Calculated properties

## rhombohedral CsPaSb2 (space group R-3m)
r2SCAN+rVV10 results
calculated min. direct gap (incl. SOC): 0.86 eV

## trigonal Au6Cs3RbS5 (space group P31m)
r2SCAN+rVV10 results
calculated min. direct gap (incl. SOC): 2.39 eV